First-principles data

At the r2SCAN level, Zr6CoNi (Amm2) shows a shear modulus of 38.0 GPa, a Young's modulus of 102 GPa, a Poisson ratio of 0.34, a density of 6.97 g/cm³, a hydrostatic bulk modulus of 107 GPa and a universal anisotropy index of 0.15.
According to HSE06, As substituting for S (next to 3 Cu and 1 Ge) in Cu2GeS3 (Imm2) (1 in 15) has a substitution energy of 1.76 eV.
At the HSE06 level, Mg6RuS6O2 (I4/mmm, no. 139) shows a volume of 16.7 Å³ per atom.
At the r2SCAN level, SrHfTiIr2 (I-4m2, no. 119) shows a field gradient Vzz (Sr) of 3.41 ×10²¹ V/m², a field gradient's asymmetry (Sr) of 0.00, a quadrupole coupling size (Sr) of 25.2 MHz, a highest NQR line (Sr) of 4.19 MHz and a field gradient's asymmetry (Hf) of 0.00.
According to r2SCAN+U+rVV10 shifted to the HSE06 gap, TlMgMnCl5 (C2/c, no. 15) has a refractive index at long wavelengths of 1.81, an electronic permittivity of 3.26, a refractive index at 589 nm of 1.84, a birefringence at long wavelengths of 0.040, a birefringence at 589 nm of 0.044 and a Abbe number of 34.
At the r2SCAN+rVV10 with HSE06 band edges level, F on the Se site (FSe) in W3Se4S2 (P-6m2, no. 187) (Wyckoff position 2g (0, 0, 0.4), chemical potential limit giving the lowest defect formation energy) (remark: further charges may be stable; The perfect crystal gains by a distortion that a defect or a carrier set off in another calculation, so it is probably unstable at 0 K, and these numbers are for the undistorted form) shows a formation energy with Fermi level in mid gap of 1.42 eV.
According to r2SCAN+rVV10, C6H8N10 (P21/c) has a gap slope with pressure of -240 meV/GPa, a computed gap slope with log volume of 2.00 eV, a computed least direct gap slope with log volume of 2.99 eV and a hydrostatic bulk modulus of 8.4 GPa.
At the HSE06 level, Sr4Y2Fe6O15 (Fmm2) shows a sizes of the largest moments within atomic spheres (Fe) of 3.75 μB and a sizes of the largest moments within atomic spheres (O) of 0.25 μB.
According to AM05+SOC, Co2RhAl3 (P4/mmm, no. 123) has a net moment of 0.00 μB per atom.
At the r2SCAN+rVV10 level, Ba3Bi2O (Cmcm, no. 63) shows a bulk modulus of 33 GPa.
According to r2SCAN, AgAlSe2 (P4_2/m, no. 84) has a shear modulus (Hill average) of 5.44 GPa, a Young's modulus (Hill average) of 13.95 GPa, an elastic constant C11 of 17.14 GPa, an elastic constant C12 of 3.08 GPa and an elastic constant C13 of 4.55 GPa.
At the r2SCAN level, Ag6CrF12 (R-3, no. 148) shows a vibrational free energy (50 K) of 36 meV/atom, a vibrational free energy (100 K) of 32 meV/atom, a vibrational free energy (200 K) of 12 meV/atom, a vibrational free energy (298 K) of -18 meV/atom, a vibrational free energy (600 K) of -151 meV/atom and a vibrational free energy (1000 K) of -386 meV/atom.